{"compound": "rutile TiO2", "space_group": "P42/mnm", "system": "Al on Ti's site next to Ga on Ti's site", "method": "HSE06 hybrid DFT", "remark": "sensitive to the host's soft mode", "total magnetic moment in charge state 0 [Bohr magnetons]": 0, "total magnetic moment in charge state -2 [Bohr magnetons]": 0}
{"compound": "rhombohedral LaAlO3", "space_group": "R-3c", "system": "Sr on La's site next to a vacancy of La", "method": "HSE06 hybrid DFT", "total magnetic moment in charge state -3 [Bohr magnetons]": 1, "total magnetic moment in charge state -4 [Bohr magnetons]": 0}
{"compound": "alpha-CaF2", "system": "substitutional La impurity at the Ca site adjacent to interstitial H", "method": "HSE06 hybrid DFT", "remark": "the host may rearrange around La_Ca–H_i(-1)", "total magnetic moment in charge state -1 [Bohr magnetons]": 1}